First-principles data

Ca3Al2N4 (space group C2/c), N on Al's site | r2SCAN with HSE06 band edges | E(2+/0) - E_VBM 1.28 eV | E_CBM - E(2+/0) 2.47 eV | E(0/-) - E_VBM 1.87 eV | E_CBM - E(0/-) 1.88 eV | E(-/2-) - E_VBM 1.95 eV | E_CBM - E(-/2-) 1.79 eV
LiRhAl2 (space group Fm-3m) | r2SCAN meta-GGA | CIE 1976 lightness 72 | a* (CIELAB colour) 25 | CIELAB b* 10 | chroma (C*ab) 27
Sc3ZrC2Se2 (space group P3m1) | r2SCAN meta-GGA | minimum Sc–C interatomic distance 2.33 Å | minimum Zr–C interatomic distance 2.33 Å | minimum Sc–Se interatomic distance 2.73 Å | minimum Zr–Se interatomic distance 2.77 Å
CdSiBi2 (space group I-42d), +2% [100] uniaxial strain, lateral dimensions fixed | DFT-LDA | frequency of the lowest Γ-point optical mode (negative values denote imaginary frequencies) 20.69 cm⁻¹
NaLa(NH2)4 (space group Cc) | r2SCAN meta-GGA | hole eff. mass (b direction) 5.2 m_e | m*h (10° off [10−1]) 6.0 m_e | effective hole mass mh parallel to [101] 9.9 m_e
LiBC4As4 (space group P-43m) | PET-OMat-S (machine-learned potential) | ΔHf 1.05 eV atom⁻¹
Y2Ni2Sn(1 0 1) surface (space group Immm), terminated by a half-occupied layer of Ni, with Y beneath | r2SCAN meta-GGA | E_vac − EF 3.63 eV
LaRh(010) on a BaCu4S3(010) substrate | r2SCAN+rVV10 | minimum interfacial distance 2.67 Å | interface dipole 0.48 eV
SrAuGa (space group P63/mmc) | r2SCAN meta-GGA | Vzz at the Sr nucleus -2.36 ×10²¹ V/m² | (Vxx − Vyy)/Vzz at the Sr site 0.00 | modulus of the strontium nuclear quadrupole coupling e²Qq/h 17.4 MHz | highest Sr NQR frequency 2.91 MHz | Vzz at the Ga nucleus 12.1 ×10²¹ V/m² | (Vxx − Vyy)/Vzz at the Ga site 0.00
alpha-PbO2-type ZnF2 | r2SCAN meta-GGA | largest ωLO among the polar modes 507 cm⁻¹
Mg2InB2 (space group P63/mmc) | r2SCAN meta-GGA | shear modulus 56.7 GPa | Young's modulus of elasticity 141 GPa
BaB2O4 (space group R-3c), n-type conduction | HSE06+SOC | thermopower S with 1e+18 carriers/cm³ at 300 K -427 μV/K | thermopower S with 1e+19 carriers/cm³ at 300 K -235 μV/K | thermopower S with 1e+20 carriers/cm³ at 300 K -84 μV/K
4H-SiC | r2SCAN meta-GGA | percent change in lattice parameter a per 1% change in volume 0.33 | % change in c per 1% change in cell volume 0.33
RbZnH2(1 0 1) surface (space group P4/mbm) | r2SCAN+rVV10 (remark: perhaps lowered by a distortion) | E_surf 0.06 J/m^2
MgTi2O2(PO4)2 (space group P21/c), Mg vacancy defect, under the most favorable growth conditions for the defect | r2SCAN with HSE06 band edges | formation energy (EF = Eg/2) 1.82 eV
Pd(111) contact to ML MoSi2N4 | r2SCAN+rVV10 | unrelaxed work of separation W_sep 0.638 J/m^2 | interlayer distance 2.75 Å | WF of the contact 5.30 eV | shift of the vacuum level caused by the 2D overlayer -1.10 eV
ScIn2N3 (space group Imm2) | r2SCAN meta-GGA (remark: without LO-TO splitting) | highest phonon wavenumber at q = 0 (without LO–TO splitting) 589 cm⁻¹
amorphous As37Se63 | r2SCAN meta-GGA (remark: a learned potential made the glass) | εs 10.232
amorphous Ti0.73Al0.27O1.865 | r2SCAN+rVV10 (remark: a learned potential made the glass) | mass density (ρ) 3.78 g/cm3
Sc7TiMo2Al6 (space group C2) | PET-OMAD-S (machine-learned potential) | transverse sound velocity vt of the polycrystalline aggregate 3.240 km s⁻¹ | elastic-constant Debye temperature TD 409.1 K
Ca3Ni8Au (space group R3m) | r2SCAN meta-GGA | average net Bader charge per Ca atom 1.27 e | average net Bader charge per Ni atom -0.39 e | average net Bader charge per Au atom -0.67 e
Ca4Sn3GeN8 (space group R-3m), T/K = 300 | r2SCAN meta-GGA | cutoff frequency for 50% of the phonon heat transport 78 cm⁻¹ | cutoff frequency for 90% of the phonon heat transport 287 cm⁻¹
Hg3Cd5S5Se3 (space group P3m1) | Stillinger-Weber (force field) | frequency of the lowest Γ-point optical mode (negative values denote imaginary frequencies) 24.64 cm⁻¹
Hf2Zr2N3 (space group C2/m) | PET-MAD-S 1.6 (machine-learned potential) | volume per atom 13.6 Å^3/atom